Simulation summary

BaPdSnSi2 in I4mm was studied in r2SCAN meta-GGA, where its unscreened plasma energy of free electrons equals 5.11 eV, its least unscreened plasma energy over polarisations equals 3.85 eV, its lowest plasmon equals 12.83 eV, its sunlight absorbed by an opaque piece equals 42 %, its daylight through a 10 nm film equals 24 % and its width of hyperbolic range equals 0.00 eV.